orthorhombic Ho3Rh3Ga8 (space group Immm) by r2SCAN => CIELAB lightness L* 77, CIELAB a* 2, yellowness (b*) 1, CIELAB chroma C* 2
orthorhombic ZrPtGe (space group Pnma) by r2SCAN => CIELAB lightness L* 76, CIELAB a* 3, yellowness (b*) 1, CIELAB chroma C* 3